| Crystal | Symmetry | System | Theory | Remark | Result | observed |
|---|---|---|---|---|---|---|
| Mg₂Sc₂Te₅ | C2/m, monoclinic | - | r2SCAN | - | volumetric mass density 5.00 g/cm³; energy above the lowest-energy combination of other phases 20 meV/atom; cohesive energy 3.79 eV per atom | - |
| Ti3Ni3GeSi2 | P-62m | - | r2SCAN | - | compression modulus 179 GPa | - |
| Zr₆RuIr | I4/mmm, tetragonal | - | r2SCAN | - | imaginary part of the interband dielectric function at 0.5 eV 84; imaginary part of the interband dielectric function at 0.75 eV 62; imaginary part of the interband dielectric function at 1 eV 37; imaginary part of the interband dielectric function at 1.25 eV 28; imaginary part of the interband dielectric function at 1.5 eV 25; imaginary part of the interband dielectric function at 2 eV 27 | - |
| Cs₂CuMnSe₄ | Fddd, orthorhombic | - | r²SCAN+rVV10 | - | Cu 3d partial density of states at the Fermi level per eV per Cu atom 0.058; Mn 3d partial density of states at the Fermi level per eV per Mn atom 0.14; Se 4p partial density of states at the Fermi level per eV per Se atom 0.091 | - |
| Ca2CuSi2 | C2/m | - | r2SCAN | - | unscreened Drude plasma energy 3.23 eV; lowest bare plasma energy over all polarisations 2.27 eV; lowest-energy plasmon 14.07 eV; αs (opaque sample) 56 %; visible light transmission (VLT) through a 10 nm film 29 %; spectral width of the hyperbolic regime 0.12 eV | - |
| HfNbN | P4/nmm, tetragonal | - | PET-OMat-S (machine-learned potential) | - | shear modulus (VRH average) 99.74 GPa; E_Hill 258.3 GPa; elastic stiffness coefficient c11 327.1 GPa; elastic stiffness coefficient c12 137.9 GPa; elastic stiffness coefficient c13 148.8 GPa; elastic stiffness coefficient c33 365.9 GPa | - |
| CdZn₃S₄ | Amm2, orthorhombic | +0.8% equibiaxial strain in (001) | r2SCAN | - | unit-cell parameter a 3.915 Å; lattice parameter b 7.865 Å; c-axis lattice parameter 10.95 Å; volumetric mass density 4.303 g/cm³; average nearest-neighbour interatomic distance 2.363 Å; shortest Cd nearest-neighbour distance 2.489 Å | - |
| SrH4P2O6 | P-1 | holes | r²SCAN + spin-orbit coupling | The holes are so heavy that they may hop rather than move in bands, which the calculation assumes | thermoelectric power at 900 K and a carrier density of 1e+18 cm⁻³ 852 μV K⁻¹; thermoelectric power at 900 K and a carrier density of 1e+19 cm⁻³ 654 μV K⁻¹; thermoelectric power at 900 K and a carrier density of 1e+20 cm⁻³ 456 μV K⁻¹; thermoelectric power at 900 K and a carrier density of 1e+21 cm⁻³ 257 μV K⁻¹ | - |
| Se in place of Si at the interface of ScSi(010) on Si(001) | - | 1.69×10¹⁴ per cm² | r2SCAN | the Fermi level reaches a band edge; a lone dopant may differ; an idealized interface; this method failed its lab check | change in n-type Schottky barrier height (doped − undoped) 0.04 eV | - |
| amorphous Ge14Si6Te61Se19 | - | - | r²SCAN with HSE06's shift | a learned potential made the glass; this method failed a lab check: Tauc gap, between like materials | calculated Eg (Tauc) 0.767 eV | - |
| In₂AlP₃ | P6₃mc, hexagonal | - | PET-MAD-S 1.6+D3(BJ) (machine-learned potential) | - | orientation-averaged phonon thermal conductivity at 300 K 30.91 W/(m K); basal-plane (⊥ c) lattice thermal conductivity at T = 300 K 34.34 W/(m K); κL along the c axis at 300 K 24.06 W/(m K); Tr(κL)/3 at 300 K with zero isotopic mass variance 31.02 W/(m K) | - |
| La₄CuZn | P4/mmm, tetragonal | - | r2SCAN | - | heat of formation -0.16 eV per atom | - |
| stannite CuZn₂InSe₄ | - | point defect Al(Zn) | r²SCAN with HSE06 band edges | - | donor level (0/1+) above Ev 1.42 eV; donor level (0/1+) below Ec 0.01 eV | - |
| BaCa2Br6 | P-31m | neutral Br vacancy, 27-atom cell, from the pure elements | r²SCAN+D3(BJ)-ATM | - | formation energy 4.62 eV | - |
| Hg₄BeIn₂Te₈ | I4̄m2, tetragonal | - | AMSET without the carriers' screening of phonons (r²SCAN's bands fitted to HSE06's, with spin-orbit coupling) | - | POP share of the total electron scattering rate at 300 K (pure crystal) 99 %; AMSET peak σS² along the most favourable axis divided by σS² along the least favourable axis at equal n-type doping and 300 K 1.4; peak n-type thermoelectric power factor S²σ at 300 K along the most favorable axis, from AMSET 2.8 μW/(cm K²); electrical conductivity at an electron concentration of 10¹⁹ cm⁻³ and 300 K (AMSET) 354 S/cm; electron drift mobility μ computed using AMSET at a carrier density of 10¹⁹ cm⁻³ and 300 K 221 cm²/Vs | - |
| Cs4Tl4Te4SeS | P-1 | - | PET-OMat-S+D3(BJ) (machine-learned potential) | - | cell volume per atom 42.3 Å³/atom | - |
| Al₂SbAs | I4̄2d, tetragonal | - | r²SCAN + spin-orbit coupling | - | a-axis Seebeck coefficient αa (undoped, T = 900 K) -236 μV K⁻¹; undoped thermopower at 900 K with ∇T along c -121 μV K⁻¹ | - |
| zincblende zinc selenide | F4̄3m, cubic | - | GW (G0W0@HSE06) | - | calculated direct band gap 2.920 eV | band gap 2.8 eV (cubic) |
| Pd₈SnSb₂(1 0 0) surface | C2/m, monoclinic | t_film = 13.8 Å | PBEsol | - | near-Fermi-level density of states (DOS, window half-width ≈ 0.2 eV) 0.450 states/eV per atom | - |
| LaCoAsN | P4/nmm, tetragonal | - | r2SCAN | - | d ln μ/d ln V of the magnetic moment μ 2.79; bulk modulus B 142 GPa | - |
| Y₃RhIr₂Zn₂In | Amm2, orthorhombic | recoil-free γ-ray resonance absorption by iridium-193 | r2SCAN | - | isomeric shift of iridium referred to Ir metal 1.88 mm/s | - |
| HgBeS₂ | Pna2₁, orthorhombic | electrons as charge carriers | r²SCAN + spin-orbit coupling | - | thermoelectric power at 900 K and a carrier density of 1e+18 cm⁻³ -474 μV K⁻¹; thermoelectric power at 900 K and a carrier density of 1e+19 cm⁻³ -280 μV K⁻¹; thermoelectric power at 900 K and a carrier density of 1e+20 cm⁻³ -118 μV K⁻¹ | - |
| a-La₁₉.₄Hf₈.₄Zr₆.₂Si₂.₆O₆₃.₄ | - | - | r²SCAN+rVV10 | a learned potential made the glass | average Born dynamical charge of hafnium 4.67 e; average Born dynamical charge of lanthanum 4.15 e; average Born dynamical charge of oxygen -2.50 e; average Born dynamical charge of silicon 3.32 e; average Born dynamical charge of zirconium 4.88 e | - |
| gahnite (zinc aluminate) | - | - | revPBE+D3 | - | unit-cell parameter a 8.115 Å | a = 8.085 Å (gahnite, spinel, 299 K, X-ray diffraction) |